Computed values

Within PBEsol+DMFT, Co3AlCu3 (space group Cm) is found to have a Sommerfeld coefficient of 57.638 mJ/(mol K²).

Within PBEsol+DMFT, PtV2S6 (space group C2/m) (-2% uniaxial strain along [010]) is found to have a Sommerfeld coefficient of 4.059 mJ/(mol K²).

Within r2SCAN+rVV10, Pb6BiSb2I3 (space group C2/m) is found to have a convex hull distance ΔE_hull of 5 meV atom⁻¹, an E_coh of 2.90 eV/atom, a DOS at E_F of 0.006 per eV per atom, an unrenormalized Sommerfeld coefficient γ_0 of 0.18 mJ/(mol K²), a ρ_calc of 7.99 g/cm³ and an E_form (SOC) of -0.251 eV/atom.

Zr4NiGaN2 (space group P-6m2) (+1.5% biaxial strain in the (0001) plane) was studied in PBEsol+DMFT, where its Sommerfeld coefficient equals 17.976 mJ/(mol K²).

Experiment gives V (Im-3m) a cohesive energy of 122 kcal/mol (0 K). Experiment gives V (bcc, Im-3m) a Sommerfeld coefficient of 9.25 mJ/(mol K²) and a density of 6110 kg/m³ (292 K). Within DFT (r2SCAN), V (space group Pmma) is found to have a convex hull distance ΔE_hull of 74 meV atom⁻¹, an E_coh of 4.60 eV/atom, a DOS at E_F of 1.21 per eV per atom, an unrenormalized Sommerfeld coefficient γ_0 of 2.86 mJ/(mol K²) and a ρ_calc of 6.32 g/cm³.

Mg5Au2 (space group Ibam) was studied in DFT (r2SCAN), where its convex hull distance ΔE_hull equals 14 meV atom⁻¹, its E_coh equals 2.65 eV/atom, its DOS at E_F equals 0.35 per eV per atom, its unrenormalized Sommerfeld coefficient γ_0 equals 5.74 mJ/(mol K²), its ρ_calc equals 6.29 g/cm³ and its E_form (SOC) equals -0.472 eV/atom.

Within DFT (r2SCAN), Sc3Au2Zn9 (space group Immm) is found to have a convex hull distance ΔE_hull of 50 meV atom⁻¹, an E_coh of 2.67 eV/atom, a DOS at E_F of 0.49 per eV per atom, an unrenormalized Sommerfeld coefficient γ_0 of 16.1 mJ/(mol K²), a ρ_calc of 7.98 g/cm³ and an E_form (SOC) of -0.379 eV/atom.

Ti6NiIn2 (space group P-62m) was studied in DFT (r2SCAN), where its convex hull distance ΔE_hull equals 37 meV atom⁻¹, its E_coh equals 4.39 eV/atom, its DOS at E_F equals 0.61 per eV per atom, its unrenormalized Sommerfeld coefficient γ_0 equals 12.96 mJ/(mol K²) and its ρ_calc equals 5.98 g/cm³.